{"formula": "Pd2WTiSi2", "sg": "P21/m, monoclinic", "xc": "PET-OMat-S (machine-learned potential)", "conventional cell volume [Å³]": 176.1, "number of atoms in the cell": 12}
{"formula": "Zr2UCa3N6", "sg": "C2/m, monoclinic", "xc": "r2SCAN", "unit cell volume (Z = 2) [Å³]": 330.0, "volume per atom [Å³]": 13.75}